DFT results

InAs/Al0.25Ga0.75Sb on InAs(001) by HSE06+SOC → CBO (Al0.25Ga0.75Sb relative to InAs) 1.106 eV, VBO (InAs relative to Al0.25Ga0.75Sb) -0.508 eV, calculated band gap of InAs 0.300 eV, calculated band gap of Al0.25Ga0.75Sb 0.898 eV
Na2PbNpS4 (P2/m, no. 10) by r²SCAN shifted to the HSE06 gap → calculated onset energy in excess of the band gap E_g 0.30 eV, direct-transition absorption onset at α = 10 × 10⁴ cm⁻¹ 3.53 eV, linear absorption coefficient (direct transitions, 589 nm) 3.2 per μm, ideal solar cell efficiency for a 0.5 μm thick absorber with direct absorption only 19.2 %
GaPuCl5 (C2/c, no. 15) by r²SCAN+rVV10 → hole effective mass perpendicular to the bc plane 3.5 mₑ, m_h* along b 5.4 mₑ, effective mass of holes in the c direction 7.3 mₑ
RuAu2Zn5 (I4/mmm, no. 139) by r²SCAN → incompressibility 139 GPa